{"formula": "Zr2WAl2", "sg": "#127", "case": "constrained to the Zr2WSi2 lattice", "xc": "LDA+SOC", "computed E_gap [eV]": 0.00}